| Formula | Space group | Case | experiment | Method | Remark | Result |
|---|---|---|---|---|---|---|
| SnGe8Si3 | Pm | neutral Si-on-Ge antisite (site 8 of 8), 24-atom cell | - | DFT-HSE06 | - | computed largest eigenvalue gap in the neighborhood of the Fermi level 0.673 eV; computed energy of the lowest unoccupied state relative to the highest occupied state 0.673 eV |
| an amorphous solid of 20.3% PbO, 5.2% Bi2O3, 4.9% Al2O3, 69.6% SiO2 by moles | - | - | - | r2SCAN+rVV10 | a learned potential made the glass | specific heat capacity in the harmonic approximation at 500 K 0.531 J/g·K; specific heat capacity in the harmonic approximation at 600 K 0.560 J/g·K |
| LiMn2CuAs2 | P-4m2 | - | - | DFT-r2SCAN | - | mass density 5.37 g/cc; cohesive energy per atom 3.40 eV atom⁻¹ |
| Th2ZrO6 | P-3m1 | - | - | MACE-MPA-0 (machine-learned potential) | - | bulk modulus B$_{0}$ 207 GPa |
| Ca$_{8}$Rh$_{2}$Sn | #12 | - | - | DFT-r2SCAN | - | real part of the dielectric function at 633 nm -2.8; imaginary part of the dielectric constant at a wavelength of 633 nm 14 |
| B27 iron monoboride | - | - | - | DFT-r2SCAN | - | C$_{33}$ 458 GPa; C$_{44}$ 191 GPa; C$_{66}$ 194 GPa |
| molybdenum hemicarbide(010) surface | #58 | Mo-terminated, with C beneath | Mo2C (phase not stated): work function = 4.74 eV | DFT-r2SCAN | - | vacuum work function 3.72 eV |
| TeSeO$_{4}$ | #9 | nitrogen dopant on an oxygen site (NO), site 4a: 0.19 0.39 0.18 | - | r2SCAN with HSE06 band edges | further charges may be stable | emission bandwidth at 300 K for electron capture by a center of charge 0 0.62 eV |
| LiHo$_{3}$Ge$_{2}$O$_{8}$F$_{2}$ | #15 | missing lithium atom (VLi), at the allowed chemical potentials that minimize its formation energy | - | r2SCAN with HSE06 band edges | further charges may be stable | formation energy at the VBM for charge state +1 2.75 eV; formation energy at the VBM for charge state 0 2.04 eV; formation energy at the VBM for charge state -1 3.64 eV |
| In$_{3}$Al$_{2}$N$_{3}$P$_{2}$ | #8 | lead dopant on an indium site (PbIn) (site 2 of 3), 1-in-9 replacement | - | optB86b-vdW | doubtful: it includes the strain energy of another functional's geometry | substitution energy 1.75 eV |
| Cu$_{2}$HgSiTe$_{2}$Se$_{2}$ | #5 | - | - | r2SCAN+SOC | The undoped crystal's own electrons and holes change the coefficient by 10 μV/K or more up to 10¹⁹ per cm³ at 600 K and up to 10²⁰ at 900 K, and the second set's often at heavier doping and lower temperature too. Those values, of which some even have their sign reversed, hang on the gap, and on giving electrons and holes the same relaxation time. r2SCAN usually makes a gap too narrow. HSE06 gives these bands a gap of 0.76 eV | undoped σ/τ along the least conducting axis at 300 K 0.013 ×10¹⁸ per Ω m s; undoped σ/τ along the least conducting axis at 600 K 0.26 ×10¹⁸ per Ω m s; undoped σ/τ along the least conducting axis at 900 K 0.98 ×10¹⁸ per Ω m s |
| barium metaantimonate(0001) surface | #162 | terminated by a half-occupied layer of Ba, with 3 O beneath, from the bulk band edges | - | DFT-r2SCAN | - | surface ionisation energy 4.85 eV |
| K$_{4}$CrO$_{5}$ | #79 | - | - | r2SCAN+SOC | - | spin splitting of the valence band 2 meV; conduction-electron spin splitting 2 meV |
| SrMg$_{2}$As$_{2}$ | #164 | uniaxial [0001] strain of +4.5% | - | GW (G₀W₀@PBEsol) | - | computed direct gap E$_{g}$,dir 2.070 eV |
| La$_{10}$Ga$_{3}$Bi$_{3}$ | #189 | - | - | DFT-r2SCAN | - | number of interstitial electrons per formula unit 0.46 |
| LiMn$_{2}$Te$_{3}$ | #182 | - | - | DFT-r2SCAN | - | magnetic moment per atom 1.50 Bohr magnetons per atom |
| Ba2MgS3 | P-3m1 | - | - | DFT-PBEsol | - | wavenumber of the lowest-lying optical phonon at the Brillouin zone centre (negative if imaginary) 65.55 cm-1 |
| Mo(S$_{1-x}$O$_{x}$)$_{2}$ (x = 0.128) | #160 | random solid solution | - | DFT-HSE06 | - | computed band gap in the presence of spin-orbit coupling 1.43 eV; computed minimum of E$_{c}$(k) − E$_{v}$(k) over the k-points evaluated 2.22 eV; computed E$_{g}$ bowing factor -0.37 eV |
| Sc$_{6}$Ru$_{5}$Pt | #65 | - | - | DFT-r2SCAN | - | modulus of elasticity in shear 65.5 GPa; Young modulus 172 GPa; Poisson ratio 0.31; mass density 8.18 g/cc; modulus of hydrostatic compression 154 GPa; elastic anisotropy index Aᵁ 0.32 |
| Sr$_{3}$FeRhO$_{6}$ | #167 | - | - | r2SCAN+U and HSE06 | - | electronic contribution to the dielectric constant 4.50; ionic part of the relative permittivity 9.56; RI 2.12; birefringence Δn 0.345; optical reflectivity at photon energies below E$_{g}$ 0.129; α$_{e}$ 18.8 Å³ per formula unit |
| amorphous Si$_{0.9}$Nb$_{0.1}$O$_{2.05}$ on top of GaN | - | - | - | DFT-r2SCAN | a learned potential made the glass | insulator mass density ρ 2.377 g/cc; optical dielectric constant of the insulator 2.250 |
| Ta$_{7}$Nb$_{2}$Rh$_{2}$ | #2 | - | - | DFT-r2SCAN | - | bare plasma frequency ω$_{pl}$ 3.47 eV; rms electron group velocity at E$_{F}$ 3.23 ×10⁵ m/s; figure of merit ρ$_{0λ}$ 14.4 ×10⁻¹⁶ Ω m²; min. plasma freq. 3.30 eV; highest plasma frequency ω$_{p}$ in any direction 3.60 eV; electrical resistivity times electron mean free path (ρ·λ) for transport along the best axis 13.5 ×10⁻¹⁶ Ω m² |
| NaLi$_{2}$YSb$_{2}$ | #164 | - | - | DFT-HSE06 | - | computed energy band gap 0.36 eV |
| C$_{12}$H$_{10}$Cu$_{3}$I$_{3}$N$_{6}$ | #2 | - | - | r2SCAN+rVV10 | - | effective mass m$_{n}$* for electrons 15° away from [1$\bar{1}$0] 4.1 m_e; effective mass m$_{n}$* for electrons 21° away from [111] 8.2 m_e; effective mass m$_{n}$* for electrons 21° away from [11$\bar{1}$] 30 m_e |
| Cs2SrCaBr6 | Fm-3m | - | - | r2SCAN+rVV10 | - | average Cs Bader charge 0.88 e; average Sr Bader charge 1.57 e; average Ca Bader charge 1.55 e; average Br Bader charge -0.81 e |
| YPd2F11 | I4/mcm | - | - | DFT-r2SCAN | - | shortest Pd–F bond length 1.83 Å; shortest Y–F bond length 2.28 Å |
| BiPt$_{3}$O$_{8}$ | #186 | at T = 600 K | - | DFT-r2SCAN | - | median mean free path (MFP) of heat-conducting phonons 38 nm; median group velocity v$_{g}$ of the heat carriers 2.3 km/s; median lifetime of heat-carrying phonons 15 ps |
| CaCl$_{2}$·2H$_{2}$O | #60 | - | - | r2SCAN+rVV10 | - | elastic tensor component C$_{11}$ 35.7 GPa; elastic tensor component C$_{12}$ 17.1 GPa; elastic tensor component C$_{13}$ 9.9 GPa; elastic tensor component C$_{22}$ 24.1 GPa; elastic tensor component C$_{23}$ 7.8 GPa; elastic tensor component C$_{33}$ 34.4 GPa |
| calcite-type nickelous carbonate | - | - | - | r2SCAN+D4 | in its own antiferromagnetic order | magnetic moment per atom 0.00 Bohr magnetons per atom |
| Ti$_{2}$NbZn$_{3}$ | #123 | - | - | DFT-r2SCAN | metallic, and in good metals electrons carry most of the heat | electronic thermal conductivity from the Wiedemann–Franz law at 300 K 28 W/(m K); Pugh ratio (K/G) 1.79; longitudinal wave speed c$_{L}$ 5.72 km/s; v$_{t}$ 3.24 km/s; average acoustic velocity 3.60 km/s; T$_{D}$ 430 K; amorphous limit of the lattice thermal conductivity 1.1 W/(m K) |
| Cs5PdAs2 | P63/mmc | - | - | DFT-HSE06 | - | computed energy band gap 0.00 eV |
| SrHo$_{2}$CuO$_{5}$ | #62 | - | - | DFT-r2SCAN | - | total magnetization excluding 4f moments 0.00 μB per formula unit |